DFT results

According to r2SCAN, rhombohedral Sc₃TiNi₈ intermetallic (R3m) has a computed band gap of 0.00 eV.